Task: estimate the DFT (PBEsol) result for Al1 Co1 Rh1 [P3m1, trigonal] (remark: another spin order may be lower).
Answer: total magnetic moment 1.73 μB/formula unit

Q: What does r²SCAN+rVV10 give for Sr5Pt2CuAgSb4Cl2 [R3m]?
A: The total magnetic moment is 0.00 μB/formula unit.

Q: What does r2SCAN meta-GGA give for Cl1 Li7 N2 [C2/m, monoclinic]?
A: The total magnetic moment is 0.00 μB/formula unit.

Task: estimate the r2SCAN meta-GGA result for Zr4C3 [C2/c].
Answer: total magnetic moment 0.00 μB/formula unit

Task: estimate the r2SCAN meta-GGA result for ε-Hf$_{3}$N$_{2}$.
Answer: total magnetic moment 0.00 μB/formula unit

Q: What does r²SCAN+rVV10 give for V3AlBi [R3m] (remark: the magnetic order is undecided)?
A: The total magnetic moment is 0.37 μB/formula unit.

Task: estimate the HSE06 hybrid DFT result for Lu1 O6 Ti2 Y1 [P-3m1, trigonal] (remark: doubtful: a missing or small moment may come from starting with too little spin, or none).
Answer: total magnetic moment 0.00 μB/formula unit

Q: What does r²SCAN+rVV10 give for Ge2 Mo1 O7 [P2$_{1}$/c, monoclinic]?
A: The total magnetic moment is 0.00 μB/formula unit.

Q: What does r2SCAN meta-GGA give for Ce2Si2O7 [P21/c] (remark: the magnetic order is undecided)?
A: The total magnetic moment is 2.00 μB/formula unit.

Q: What does HSE06 hybrid DFT give for Cl6 K2 Na1 U1 [Fm-3m, cubic] (remark: another spin order may be lower)?
A: The total magnetic moment is 3.0 μB/formula unit.

Q: What does r²SCAN+rVV10 give for Cs1 Cu1 La2 S4 [Cmcm, orthorhombic]?
A: The total magnetic moment is 0.00 μB/formula unit.

Task: estimate the r²SCAN+rVV10 result for Hf3Zr3O10Se2 [P21/c].
Answer: total magnetic moment 0.00 μB/formula unit